Q: What does r²SCAN give for Ge3Sb4O12 (I-43d) (temperature: 300 K)?
A: The κ_lat without phonon-isotope scattering is 2.7 W m⁻¹ K⁻¹, the constant-volume heat capacity is 2.05 MJ/(m³ K), the heat-capacity-weighted phonon–phonon linewidth in per cent of frequency is 2.4 and the third-order anharmonic force in classically sampled thermal configurations as a percent of the harmonic force is 16.